Q: What does PBE+D3(BJ) give for CdGeN₂ (cadmium germanium nitride) [R3m]?
A: The cell volume (hexagonal axes, 12 atoms) is 164.4 Å³ and the volume per atom is 13.70 Å³.

Q: What does r2SCAN+rVV10 give for NaKO [P4/nmm]?
A: The cell volume (Z = 2) is 95.46 Å³ and the volume per atom is 15.91 Å³.

Task: estimate the rev-vdW-DF2 result for ScCu3P2 [P-3m1].
Answer: cell volume 83.61 Å³ and number of atoms in the cell 6

Task: estimate the MACE-MPA-0 (machine-learned potential) result for MgGaZn₂ [Pmma].
Answer: cell volume (8 atoms) 137.8 Å³

Task: estimate the r2SCAN0 result for GeS2 [I4/mcm].
Answer: cell volume (12 atoms) 229.8 Å³

Q: What does PET-OMat-S (machine-learned potential) give for HgCdCu₄Br₈ [Amm2]?
A: The cell volume is 801.0 Å³ and the number of atoms in the cell is 28.

Q: What does r²SCAN give for Al₄Ta₂Zr [I4/mmm]?
A: The cell volume is 243.7 Å³ and the number of atoms in the cell is 14.

Q: What does PET-OMAD-S (machine-learned potential) give for AlSc₅N₆ [C2/m]?
A: The cell volume is 256.8 Å³ and the number of formula units Z is 2.

Task: estimate the r²SCAN result for MgAs₂O₅ [P2₁/c].
Answer: cell volume 459.2 Å³ and number of formula units Z 4

Q: What does HSE give for YInB₂O₆ [R3̄]?
A: The cell volume (hexagonal axes) is 334.8 Å³, the number of atoms in the cell is 30 and the volume per atom is 11.16 Å³.

Task: estimate the GGA-PBEsol result for SnBaSTe [Pmm2].
Answer: cell volume (8 atoms) 265.7 Å³

Q: What does GGA-PBEsol give for Sn₃Au₆In₂Sr₄Ge₅ [Fmm2]?
A: The cell volume is 1836 Å³ and the number of formula units Z is 4.

Q: What does GGA-PBEsol give for CaGe₂Si₂ [P6₃/mmc]?
A: The cell volume is 198.6 Å³, the number of atoms in the cell is 10 and the volume per atom is 19.86 Å³.

Q: What does PBE+U give for CrCuNa₄F₈ [P4/mmm]?
A: The cell volume is 199.6 Å³ and the number of atoms in the cell is 14.

Q: What does MACE-MPA-0 (machine-learned potential) give for NbBaNO₂ [P4mm]?
A: The cell volume (5 atoms) is 74.46 Å³.

Task: estimate the r2SCAN+rVV10 result for Ag₂KTe₂ [I4/mmm].
Answer: cell volume 287.0 Å³ and number of atoms in the cell 10